PBEsol gives ZrCu2Pb (P63/mmc, no. 194) a volume of the conventional unit cell (Z = 2) of 138.0 Å³. SCAN+rVV10 gives CSi3 (P-4m2, no. 115) a volume of the conventional unit cell (Z = 2) of 116.5 Å³. r2SCAN predicts that TlAgMoO4 (P21/m, no. 11) has a volume of the conventional unit cell of 265.4 Å³ and a number of formula units Z of 2. r²SCAN+rVV10 predicts that PtNi2Ge4 (R-3m, no. 166) has a volume of the conventional unit cell (hexagonal axes, 21 atoms) of 317.2 Å³ and a volume per atom of 15.10 Å³. optB88-vdW predicts that C5H4N2O2 (P21/m, no. 11) has a volume of the conventional unit cell (26 atoms) of 250.1 Å³ and a volume per atom of 9.620 Å³. revPBE predicts that LaInBi (I41md, no. 109) has a volume of the conventional unit cell of 413.8 Å³, a number of formula units Z of 4 and a volume per atom of 34.49 Å³. r²SCAN+rVV10 gives theta-triiron carbide a volume of the conventional unit cell (Z = 4) of 152.5 Å³. vdW-DF3-opt2 predicts that rhombohedral lanthanum aluminium oxide has a volume of the conventional unit cell (hexagonal axes, 30 atoms) of 329.8 Å³. PET-OMAD-S (machine-learned potential) predicts that Zr2S (P63/mmc, no. 194) has a volume of the conventional unit cell (6 atoms) of 118.2 Å³. MACE-MPA-0 (machine-learned potential) predicts that Mg2Lu2O5 (P63/mmc, no. 194) has a volume of the conventional unit cell of 245.9 Å³, a number of atoms in the cell of 18 and a volume per atom of 13.66 Å³. LDA gives Al4Pb (I4/m, no. 87) a volume of the conventional unit cell of 195.6 Å³ and a number of atoms in the cell of 10. r2SCAN predicts that titanium monoarsenide (P63/mmc, no. 194) has a volume of the conventional unit cell (8 atoms) of 138.4 Å³. r2SCAN predicts that Eu2RuH6 (Fm-3m, no. 225) has a volume of the conventional unit cell of 416.9 Å³, a number of atoms in the cell of 36 and a volume per atom of 11.58 Å³. LDA predicts that BiMoN3 (Cmcm, no. 63) has a volume of the conventional unit cell (20 atoms) of 276.2 Å³ and a volume per atom of 13.81 Å³. PBE gives BaYPb (I4/mmm, no. 139) a volume of the conventional unit cell (Z = 4) of 462.6 Å³ and a volume per atom of 38.55 Å³. PBEsol gives Ti2Au3 (C2/m, no. 12) a volume of the conventional unit cell (10 atoms) of 164.0 Å³. r2SCAN predicts that SmRhGe (Pnma) has a volume of the conventional unit cell (12 atoms) of 233.0 Å³. r2SCAN predicts that KAlICl3 (Pna21, no. 33) has a volume of the conventional unit cell (24 atoms) of 776.2 Å³. PBEsol predicts that magnesium germanium diphosphide (I-42d, no. 122) has a volume of the conventional unit cell of 351.0 Å³ and a number of formula units Z of 4. PBEsol gives Nb2Pb (I4/mmm, no. 139) a volume of the conventional unit cell (6 atoms) of 116.3 Å³. PBEsol predicts that CaPd2Si2 (I4/mmm) has a volume of the conventional unit cell of 170.5 Å³, a number of atoms in the cell of 10 and a volume per atom of 17.05 Å³. r²SCAN+D4 gives CsCl-type TmAu (Pm-3m, no. 221) a volume of the conventional unit cell of 43.24 Å³, a number of formula units Z of 1 and a volume per atom of 21.62 Å³. PBE predicts that Sc3BBi (Pm-3m, no. 221) has a volume of the conventional unit cell of 102.8 Å³, a number of formula units Z of 1 and a volume per atom of 20.57 Å³. CAM-B3LYP gives InNbO4 (P2/c) a volume of the conventional unit cell (12 atoms) of 144.6 Å³. PBEsol gives PtMoO4 (P-1, no. 2) a volume of the conventional unit cell (Z = 4) of 259.3 Å³. PBEsol gives LuLi2Ag3 (P-3m1, no. 164) a volume of the conventional unit cell (Z = 1) of 106.2 Å³ and a volume per atom of 17.70 Å³. r²SCAN+U+rVV10 gives lutetium(III) fluoride (R-3c, no. 167) a volume of the conventional unit cell (hexagonal axes, 24 atoms) of 386.2 Å³. PBEsol predicts that Ta2HfSi6 (C222) has a volume of the conventional unit cell (18 atoms) of 265.5 Å³. PET-OMat-S (machine-learned potential) predicts that SnGe4Si7 (P3m1, no. 156) has a volume of the conventional unit cell of 270.5 Å³ and a number of formula units Z of 1. PBEsol gives SnGeTi2O8 (P3, no. 143) a volume of the conventional unit cell of 276.0 Å³ and a number of formula units Z of 1. PBEsol gives Zn2STe (P3m1, no. 156) a volume of the conventional unit cell (4 atoms) of 93.86 Å³ and a volume per atom of 23.47 Å³. r2SCAN gives EuMgAs2 (P63/mmc, no. 194) a volume of the conventional unit cell of 192.2 Å³ and a number of formula units Z of 2.